SnBi (R3m) by r2SCAN+rVV10 → volume of the unit cell (hexagonal axes, Z = 6) 441.6 Å³
gadolinium gallium garnet (Gd₃Ga₅O₁₂) by HSE06 hybrid DFT → unit cell volume 1896 Å³, number of atoms in the cell 160
HfSe (P6₃/mmc) by MACE-MPA-0 (machine-learned potential) → unit cell volume (4 atoms) 77.46 Å³
NiBTe₃ (Pnnm) by r2SCAN+rVV10 → cell volume 430.2 Å³, number of atoms in the cell 20, volume per atom 21.51 Å³
PbGe3Si2N8 (Pm) by PET-MAD-S 1.6 (machine-learned potential) → cell volume V 174.3 Å³, number of atoms in the cell 14
Zn2MoWS8 (P2) by rVV10 → unit cell volume (12 atoms) 253.5 Å³
SnNa₂GeI₃Br₃ (R3) by r2SCAN+rVV10 → volume of the conventional unit cell (hexagonal axes) 1019 Å³, number of formula units Z 3, volume per atom 33.96 Å³
La₄Si₂O (I4/mmm) by DFT (PBEsol) → unit cell volume 361.1 Å³, number of formula units Z 2
LiMgN (F-43m) by HSE06 hybrid DFT → unit cell volume (Z = 4) 121.2 Å³
Sc3InS (Pm-3m) by r2SCAN meta-GGA → unit cell volume 110.9 Å³, number of formula units Z 1, volume per atom 22.18 Å³
InTe₅ (Cm) by r2SCAN+rVV10 → volume of the conventional unit cell 375.4 Å³, number of formula units Z 2
MnCsHP₃O₁₀ (C2) by r2SCAN meta-GGA → volume of the conventional unit cell 467.8 Å³, number of atoms in the cell 32, volume per atom 14.62 Å³
Mo₂SiP (P6̄m2) by r2SCAN meta-GGA → cell volume (Z = 1) 58.40 Å³
Cu₆Li₁₉Cl₁₇ (Cmmm) by optB86b-vdW → volume of the unit cell (Z = 2) 1347 Å³
SnCdO₂ (P4mm) by PBE+D3(BJ) → unit cell volume (Z = 1) 68.11 Å³
Pd8Bi4S (Pmm2) by r2SCAN meta-GGA → cell volume V (Z = 1) 247.1 Å³
Ge3Si (P-4m2) by Tersoff (force field) → volume of the unit cell 87.74 Å³, number of formula units Z 1
Cr3Sb (Pm-3n) by r2SCAN meta-GGA → unit-cell volume 137.0 Å³, number of atoms in the cell 8, volume per atom 17.13 Å³
Ga₄BNP₄ (R3m) by HSE06 hybrid DFT → volume of the conventional unit cell (hexagonal axes) 500.5 Å³, number of formula units Z 3
Pb₅Se₅Te (C2/m) by DFT (PBEsol) → unit-cell volume (Z = 2) 659.6 Å³
NiCs₂F₅ (P4/mmm) by DFT (PBEsol) → unit-cell volume 163.0 Å³, number of atoms in the cell 8
Ac3Al2CrO9 (P-3m1) by r2SCAN+U → unit cell volume (15 atoms) 176.4 Å³, volume per atom 11.76 Å³
Al₃Ga₂P₅ (R3m) by MACE-MPA-0 (machine-learned potential) → unit cell volume (hexagonal axes) 623.3 Å³, number of formula units Z 3, volume per atom 20.78 Å³
LaY3O8 (Cm) by r2SCAN meta-GGA → volume of the conventional unit cell (Z = 2) 321.8 Å³